crystal  symmetry  system  theory  phonon-limited resistivity at 300 K along the best direction in r2SCAN, with any correction for spin-orbit coupling [μΩ cm]  ratio of the highest to the lowest resistivity by direction in r2SCAN, with any correction for spin-orbit coupling  phonon-limited resistivity at 77 K by Ziman's formula in r2SCAN, with any correction for spin-orbit coupling [μΩ cm]  rise of the phonon-limited resistivity with temperature at 300 K in r2SCAN, with any correction for spin-orbit coupling [% per K]  Drude lifetime of the electrons at 300 K [fs]  plasma energy in r2SCAN [eV]
Ba2PdGa7  P4mm  spin-orbit: if heavy  r²SCAN  24.95  2.13  5.89  0.348  8.15  4.45